Simulation summary

Compound & Space group & Theory & Mean atomic volume [Å³/atom] \\
\hline
PrAl2Si2 & P-3m1 & r2SCAN & 21.3 \\